crystal & symmetry & system & method & surface IP [eV] \\
\hline
PbGe2Br6 & C2/m & free-standing 2D crystal, layer count 2 & HSE & 7.12 \\